First-principles data

Crystal & Symmetry & Theory & Remark & Result \\
\hline
orthorhombic Mo₃Mn & Cmmm & r²SCAN+SOC & other calculations of this phase find no net moment & total spin moment per formula unit 2.65 μB \\
ZrIr2Fe & P4/mmm & DFT (r2SCAN) & doubtful: it relaxed to a cell whose proportions differ from the given one's by over 8%; another spin order may be lower & magnetic moment 3.63 μB/formula unit \\
rhombohedral BaMgCuGa & R3m & DFT (r2SCAN) & - & net magnetic moment per formula unit 0.17 μB \\
Li2Ni3GaO8 & C2/m & r²SCAN+U & - & total spin moment per formula unit 1.00 μB \\
triclinic GdAgCd₁₀O₈S₄ & P1 & DFT (r2SCAN) & the magnetic order is undecided & net magnetic moment 7.00 μB/formula unit \\
orthorhombic Li₂SnSe₃ & Imm2 & r²SCAN+rVV10 & - & net moment 0.00 μB/formula unit \\
Ru5Ir3Ag2 & Cmmm & RPBE & another spin order may be lower & net magnetic moment 1.90 μB/formula unit \\
orthorhombic Sc₄BiS₂ & Cmcm & r²SCAN+rVV10 & - & total magnetic moment 0.00 μB/formula unit \\
tetragonal Fe₂Cu₃ & I4/mmm & hybrid DFT (HSE06) & another spin order may be lower & total spin moment 6.34 μB per formula unit \\
trigonal Fe₃CoPdIr & P3m1 & DFT (r2SCAN) & another spin order may be lower & magnetic moment 11.80 μB/formula unit \\
orthorhombic Gd₂Ni₂Al & Immm & DFT (r2SCAN) & the magnetic order is undecided & total spin moment 0.00 μB/formula unit \\
monoclinic KC₈Br & P2₁/m & r²SCAN+rVV10 & - & total spin moment per formula unit 0.00 μB \\